Calculated properties

lanthanum sulfide in C2/m was studied in r2SCAN+D3(BJ)-ATM+SOC, where its unit cell volume (Z = 4) equals 624.9 Å³.
Ge2STe in Cm was studied in PBEsol, where its cell volume V equals 181.0 Å³, its number of atoms in the cell equals 8 and its volume per atom equals 22.63 Å³.
Within r²SCAN, Ca3Ag3Ga in C2/m is found to have a conventional cell volume (28 atoms) of 703.4 Å³ and a volume per atom of 25.12 Å³.
Within LDA, InScN2 in R3m is found to have a unit-cell volume (hexagonal axes) of 174.1 Å³ and a number of formula units Z of 3.
Within PBE, ErRuSn in P-62m is found to have a unit cell volume of 187.0 Å³, a number of atoms in the cell of 9 and a volume per atom of 20.78 Å³.
Ca3SrNb2O9 in P-3m1 was studied in HSE06, where its volume of the conventional unit cell (15 atoms) equals 224.6 Å³.
Within r²SCAN, GaAlP2 in R3m is found to have a cell volume V (hexagonal axes) of 247.0 Å³, a number of atoms in the cell of 12 and a volume per atom of 20.58 Å³.
Within PBEsol, Ti2VSi2 in P4/mbm is found to have a unit cell volume of 142.3 Å³ and a number of formula units Z of 2.
Sn2Ge3STe4 in Cm was studied in r²SCAN, where its unit-cell volume equals 598.2 Å³ and its number of formula units Z equals 2.
Ca3Ti8SnF40 in Cm was studied in PBE0, where its volume of the conventional unit cell (Z = 2) equals 1680 Å³ and its volume per atom equals 16.15 Å³.
Within EAM (force field), W5Mo2 in Fmmm is found to have a cell volume of 442.7 Å³ and a number of formula units Z of 4.
antifluorite potassium hexachlororhenate was studied in SCAN (remark: not the ground state), where its cell volume V (36 atoms) equals 926.2 Å³.
BaMg2Sb2 in P-3m1 was studied in PET-OMat-S+D3(BJ) (machine-learned potential), where its unit cell volume equals 158.5 Å³, its number of atoms in the cell equals 5 and its volume per atom equals 31.70 Å³.
HfSiN2O in P2_1 was studied in r²SCAN, where its unit cell volume (Z = 2) equals 154.9 Å³.
Tl2S3 in R-3m was studied in r2SCAN+rVV10, where its unit cell volume (hexagonal axes, 15 atoms) equals 348.3 Å³.
La4Sb3Te in P2/c was studied in r2SCAN+rVV10, where its volume of the conventional unit cell equals 552.8 Å³, its number of formula units Z equals 2 and its volume per atom equals 34.55 Å³.